r2SCAN gives yttrium nickel carbide (YNi2C2) [Pm] (remark: the magnetic order is undecided) a total magnetic moment of 0.54 μB per formula unit.
PBEsol gives CoNi6Zn intermetallic [Fm-3m] a total magnetic moment of 4.60 μB per formula unit.
PBEsol+SOC gives CrRu2Sn [R-3m] a total magnetic moment of 0.00 μB per formula unit.
rVV10 gives Nb2VAu9 intermetallic [P-3m1] (remark: doubtful: a missing or small moment may come from starting with too little spin, or none; another spin order may be lower) a total magnetic moment of 3.09 μB per formula unit.
r2SCAN predicts that LuHfTaB6 [P6/mmm] has a total magnetic moment of 0.00 μB per formula unit.
r2SCAN gives Li2Pt3Al6 intermetallic [P-3m1] a total magnetic moment of 0.00 μB per formula unit.
r2SCAN gives copper zinc gallium sulfide (CuZn2GaS4) [I-42m] a total magnetic moment of 0.00 μB per formula unit.
r²SCAN+rVV10 gives SrAu2SiSe4 [I222] a total magnetic moment of 0.00 μB per formula unit.
LDA+U gives cobalt rhodium bromide (CoRhBr6) [R-3] (remark: another spin order may be lower) a total magnetic moment of 3.10 μB per formula unit.
r²SCAN+rVV10 gives CaZn2Si2O7·H2O [Aea2] a total magnetic moment of 0.00 μB per formula unit.
r2SCAN predicts that Ti3Ir8Ga intermetallic [P4/mmm] has a total magnetic moment of 0.00 μB per formula unit.
r2SCAN gives yttrium indium telluride (Y3InTe6) [Pnnm] a total magnetic moment of 0.00 μB per formula unit.
r²SCAN+rVV10+SOC predicts that CrFCl2 [Immm] (remark: other calculations of this phase find no net moment) has a total magnetic moment of 3.00 μB per formula unit.
r2SCAN gives manganese zinc chloride (MnZnCl2) [C2/m] a total magnetic moment of 0.00 μB per formula unit.
r²SCAN+rVV10 predicts that Na6SeS5 [P31m] has a total magnetic moment of 0.00 μB per formula unit.
PW91 predicts that SmNd intermetallic [P63/mmc] (remark: another spin order may be lower) has a total magnetic moment of 10.48 μB per formula unit.
HSE06 gives thallium hafnium sulfide (Tl2HfS3) [P21/m] a total magnetic moment of 0.00 μB per formula unit.
r²SCAN+rVV10 predicts that CuInSnSe4 [I-4] has a total magnetic moment of 0.00 μB per formula unit.
r²SCAN+U gives zinc manganese oxide (ZnMnO3) [R-3] a total magnetic moment of 3.0 μB per formula unit.
PBE predicts that magnesium copper oxide (Mg4CuO5) [I4/m] (remark: other calculations of this phase find no net moment) has a total magnetic moment of 0.99 μB per formula unit.
r2SCAN predicts that Ag2CoFeF7 [Ima2] (remark: another spin order may be lower) has a total magnetic moment of 2.00 μB per formula unit.
r2SCAN gives cesium manganese tin oxide (Cs2MnSn3O9) [P63/mmc] a total magnetic moment of 0.00 μB per formula unit.
r2SCAN gives titanium manganese antimonide (Ti4MnSb2) [I4/mcm] a total magnetic moment of 0.9 μB per formula unit.
r²SCAN+rVV10 predicts that manganese aluminum arsenide (Mn3AlAs3) [C2221] has a total magnetic moment of 5.00 μB per formula unit.
r2SCAN predicts that hafnium tin oxide (Hf3SnO8) [P2] has a total magnetic moment of 0.00 μB per formula unit.
r2SCAN gives vanadium molybdenum boride (VMo2B2) [P4/mbm] a total magnetic moment of 0.00 μB per formula unit.
vdW-DF predicts that molybdenum rhenium selenide (MoReSe4) [P-6m2] (remark: another spin order may be lower) has a total magnetic moment of 0.52 μB per formula unit.
PBEsol+SOC predicts that ZrMn2Pd9 [P4/mmm] (remark: another spin order may be lower) has a total magnetic moment of 8.49 μB per formula unit.
r²SCAN+rVV10 gives Ti3S4F [P1] a total magnetic moment of 0.23 μB per formula unit.
r²SCAN+rVV10 predicts that Ge4Te3Se [Pm] has a total magnetic moment of 0.00 μB per formula unit.
r²SCAN+rVV10 gives tantalum molybdenum nitride (TaMoN) [P4/nmm] a total magnetic moment of 0.00 μB per formula unit.
r2SCAN predicts that NaScHfO4 [Pmc21] has a total magnetic moment of 0.00 μB per formula unit.